First-principles data

Cr3Si4 in I4/mmm; r2SCAN; cell volume V: 162.2 Å³; number of formula units Z: 2